Compound, Space group, Case, Method, Result
InAl2PAs2, I-4m2, at 1 GPa, r²SCAN, lowest optical phonon at the zone centre (negative if imaginary) 69.31 cm⁻¹; mean lattice thermal conductivity at 300 K 22.50 W/(m K); lattice thermal conductivity across the c axis at 300 K 26.30 W/(m K); mean lattice thermal conductivity at 300 K with a single isotope of each element 22.54 W/(m K)
rock-salt GaN, -, +4.5% biaxial strain in the (110) plane, DFT-LDA, lowest optical phonon at the zone centre (negative if imaginary) -162.2 cm⁻¹
GaAsO4, I-4, -, PET-OMat-S (machine-learned potential), lowest optical phonon at the zone centre (negative if imaginary) 138.7 cm⁻¹; mean lattice thermal conductivity at 300 K 10.53 W/(m K); lattice thermal conductivity across the c axis at 300 K 11.50 W/(m K); lattice thermal conductivity along the c axis at 300 K 8.597 W/(m K); mean lattice thermal conductivity at 300 K with a single isotope of each element 10.57 W/(m K)
Sr2GeSiN4, I-4, -, MACE-MPA-0+D3(BJ) (machine-learned potential), lowest optical phonon at the zone centre (negative if imaginary) 129.5 cm⁻¹
ZrOHI, R-3m, at 2 GPa, PET-OMAD-S+D3(BJ) (machine-learned potential), lowest optical phonon at the zone centre (negative if imaginary) 60.46 cm⁻¹
Zr2WV3, R-3m, -, PET-OMat-S (machine-learned potential), lowest optical phonon at the zone centre (negative if imaginary) 124.6 cm⁻¹
AgInTe2, R3m, -, MACE-MPA-0 (machine-learned potential), lowest optical phonon at the zone centre (negative if imaginary) 23.49 cm⁻¹
kesterite-type Cu2ZnSnS4, -, "+3.6% biaxial strain in the (001) plane, other dimensions held", PET-OMAD-S (machine-learned potential), lowest optical phonon at the zone centre (negative if imaginary) 76.81 cm⁻¹
ordered Sc0.5Al0.5N, R3m, -, GGA-PBEsol, lowest optical phonon at the zone centre (negative if imaginary) 161.6 cm⁻¹; mean lattice thermal conductivity at 300 K 74.74 W/(m K); lattice thermal conductivity across the c axis at 300 K 88.34 W/(m K); lattice thermal conductivity along the c axis at 300 K 47.55 W/(m K); mean lattice thermal conductivity at 300 K with a single isotope of each element 74.80 W/(m K)
InGaAlP3, C222_1, -, PET-OMAD-S+D3(BJ) (machine-learned potential), lowest optical phonon at the zone centre (negative if imaginary) 63.09 cm⁻¹; mean lattice thermal conductivity at 300 K 23.19 W/(m K); mean lattice thermal conductivity at 300 K with a single isotope of each element 23.36 W/(m K)
rhombohedral Bi, -, -, HSE12, lowest optical phonon at the zone centre (negative if imaginary) 97.49 cm⁻¹
CaSn2Sb, P4/mmm, -, HSE, lowest optical phonon at the zone centre (negative if imaginary) 32.33 cm⁻¹
HfAu2, P6/mmm, -, HISS, lowest optical phonon at the zone centre (negative if imaginary) 51.77 cm⁻¹
ordered Ba0.5Ca0.5Te, P6_3/mmc, -, r²SCAN, lowest optical phonon at the zone centre (negative if imaginary) 45.17 cm⁻¹; mean lattice thermal conductivity at 300 K 3.047 W/(m K); lattice thermal conductivity across the c axis at 300 K 2.890 W/(m K); lattice thermal conductivity along the c axis at 300 K 3.362 W/(m K); mean lattice thermal conductivity at 300 K with a single isotope of each element 3.104 W/(m K)
Na2SiSO6, R3, -, r²SCAN, lowest optical phonon at the zone centre (negative if imaginary) 213.3 cm⁻¹; mean electronic relative permittivity 2.836; long-wavelength refractive index (mean over directions) 1.684; birefringence (extraordinary less ordinary index) -0.135
LiScCl4, P2/m, -, rVV10, lowest optical phonon at the zone centre (negative if imaginary) 94.40 cm⁻¹